Calculated properties

DFT (PBEsol) gives RbKMg2BiSb (Amm2) (remark: doubtful) a directionally averaged hole effective mass (harmonic mean) of 0.450 m0.
r2SCAN meta-GGA predicts that Ba4N2FCl (R-3m) has a directionally averaged hole effective mass (harmonic mean) of 2.711 m0.
mBJ predicts that ordered Hg0.4Zn0.6S (R3m, No. 160) has a directionally averaged hole effective mass (harmonic mean) of 0.622 m0.
DFT (PBEsol) predicts that BaHfAs2O8 (P-3m1, No. 164) has a directionally averaged hole effective mass (harmonic mean) of 1.936 m0, a GH of 36.64 GPa, a Hill Young's modulus EH of 92.32 GPa, a second-order elastic constant C11 of 149.3 GPa and a second-order elastic constant C12 of 73.01 GPa.